Al₂Ga₂GeO₈ (C2/m, monoclinic) | HSE06 (remark: doubtful: it includes the strain energy of another functional's geometry) | ΔH_mix relative to Ga₄GeO₈ (C2/m) and Al₄GeO₈ (C2/m): 12.55 meV per atom